Computed values

Task: estimate the r²SCAN+rVV10 result for L10 CuAu (P4/mmm).
Answer: shear elastic modulus 29 GPa and E 83 GPa
When CuAu (fcc, Fm-3m) is measured, the Young's modulus is 102.97 GPa (polycrystal).

Q: What does DFT (r2SCAN) give for YInSe2S (Cc)?
A: The volume per atom is 26.4 Å^3/atom.

Q: What does DFT-PBEsol give for a neutral Li interstitial (Li<sub>i</sub>) in In<sub>6</sub>As<sub>5</sub>Sb (P-1) (simulation box of 24 atoms)?
A: The largest displacement of a host atom is 0.180 Å.

Task: estimate the DFT-PBEsol result for Ni3Sn-type La<sub>3</sub>Al(0001) surface (P6<sub>3</sub>/mmc) (film thickness 5.4 Å).
Answer: γ<sub>surf</sub> 0.88 J m⁻²

Q: What does r²SCAN+U shifted to the HSE06 gap give for Rb3Hg2NiF9 (P-3m1)?
A: The n<sub>∞</sub> is 1.60, the high-frequency relative permittivity is 2.57, the index of refraction at 589 nm is 1.63, the double refraction at long wavelengths is 0.002, the birefringence at 589 nm is 0.002 and the Abbe number is 35.

Q: What does r²SCAN+rVV10 give for NbCr<sub>3</sub>Al<sub>2</sub>C<sub>2</sub> (P3m1)?
A: The volume per atom is 11.8 Å^3/atom.

Task: estimate the SevenNet-0 (machine-learned potential) result for Sc<sub>2</sub>SbBi (P6<sub>3</sub>/mmc) (under 1.5 GPa pressure).
Answer: frequency of the lowest Γ-point optical mode (negative values denote imaginary frequencies) 49.52 cm-1

Q: What does r²SCAN+rVV10 with HSE06 band edges give for a Ni dopant on an Al site (Ni<sub>Al</sub>) in AgHg<sub>2</sub>AlTe<sub>4</sub> (I-42m) (under the most favorable growth conditions for the defect)?
A: The defect formation energy at mid-gap is 0.90 eV.

Q: What does DFT (r2SCAN) give for CuGa<sub>5</sub>Se<sub>8</sub> (P-42m)?
A: The minimum gallium–selenium bond distance d<sub>min</sub> is 2.39 Å and the minimum copper–selenium bond distance d<sub>min</sub> is 2.41 Å.

Q: What does DFT (r2SCAN) give for AgScS<sub>2</sub> (P-3m1)?
A: The volume per atom is 19.3 Å^3/atom.

Q: What does DFT (r2SCAN) give for Ca2AgGa4Al3 (P-4m2)?
A: The volume-normalised absorption cross-section of a small spherical particle in water over 400–700 nm is 11 μm²/μm³ and the volume-normalised absorption cross-section of a small spherical particle in water over 700–1350 nm is 4.7 μm²/μm³.

Q: What does hybrid DFT (HSE06) give for a Co dopant on a Mg site (Co<sub>Mg</sub>) in Na<sub>14</sub>Mg<sub>2</sub>Te<sub>9</sub> (P-3)?
A: The acceptor ionization energy (0/1-) is 2.68 eV and the E<sub>c</sub> − ε(0/1-) is 0.35 eV.

Q: What does r²SCAN+U give for the (110) surface of Fe2GeO4 (I41/a) (ending in Ge over Fe2O4 and, on the other side, ending in Fe2O4 over Ge)?
A: The averaged surface energy E<sub>surf</sub> is 1.21 J m⁻², the occupied surface-state energy relative to the VBM is 0.44 eV, the offset of the empty surface band minimum below the bulk CBM is 0.61 eV and the average isotropic surface stress (positive = tensile) is 1.8 N/m.

Q: What does DFT (r2SCAN) give for CuVF<sub>6</sub> (P-1)?
A: The Cu 3d orbital occupancy per atom is 9.1, the occupied Cu 3d band center relative to the valence band maximum is -2.34 eV, the V 3d orbital occupancy per atom is 2.7, the occupied V 3d band center relative to the valence band maximum is -4.38 eV, the F 2p orbital occupancy per atom is 5.6 and the occupied F 2p band center relative to the valence band maximum is -4.77 eV.

Task: estimate the r²SCAN+rVV10 result for amorphous Si61Al39 oxynitride with 42% N (remark: a learned potential made the glass).
Answer: clamped-ion relative permittivity 3.18 and total static dielectric constant 7.53

Task: estimate the DFT-PBEsol result for Ca<sub>6</sub>Mg<sub>2</sub>N (Fm-3m).
Answer: enthalpy of formation -0.34 eV atom⁻¹